- Fe2PbO4 spinel: r2SCAN meta-GGA (remark: not the ground state) volume of the conventional unit cell 728.9 Å³, number of formula units Z 8
- LaAg2Al2 (I4/mmm): PET-OMat-S (machine-learned potential) volume of the conventional unit cell (Z = 2) 217.3 Å³, volume per atom 21.73 Å³
- Cs3TlBi2 (Ibam): r2SCAN+rVV10 volume of the conventional unit cell (24 atoms) 1177 Å³, volume per atom 49.05 Å³
- GaPS3Se (P1): r2SCAN meta-GGA volume of the conventional unit cell 143.2 Å³, number of atoms in the cell 6
- rutile zinc fluoride: DFT (PBE) volume of the conventional unit cell (6 atoms) 73.19 Å³
- antimony trichloride difluoride (I-4): r2SCAN+rVV10 volume of the conventional unit cell 1145 Å³, number of formula units Z 8
- Hg4SSe2Te (P3m1): DFT (PBE) volume of the conventional unit cell 250.8 Å³, number of formula units Z 1
- GaSn2As (I-42d): SevenNet-l3i5 (machine-learned potential) volume of the conventional unit cell 479.9 Å³, number of atoms in the cell 16
- InGa2Te3 (C2/m): optPBE-vdW volume of the conventional unit cell (24 atoms) 818.3 Å³
- Y2Pd3AuSi4 (P-4m2): r2SCAN meta-GGA volume of the conventional unit cell (10 atoms) 172.9 Å³
- Rh3Zn (Pm-3m): MACE-MPA-0 (machine-learned potential) volume of the conventional unit cell (4 atoms) 56.71 Å³, volume per atom 14.18 Å³
- Co2ZrGa Heusler alloy: r2SCAN meta-GGA volume of the conventional unit cell (16 atoms) 223.2 Å³